Computed values

With r2SCAN, we obtain for Hf4Fe7Co (P-3m1) a bulk elastic modulus of 152 GPa.

With r2SCAN, we obtain for Np$_{2}$Pt$_{2}$In (P4/mbm) a bulk elastic modulus of 103 GPa.